DFT results

Task: estimate the PBEsol result for C8 Nb3 Si5 (P3m1) (at 6 GPa).
Answer: mean atomic volume 11.4 Å³ per atom

Q: What does r²SCAN give for Bi2 Mg1 Sr2 (Cmc2_1)?
A: The mean atomic volume is 36.0 Å³ per atom.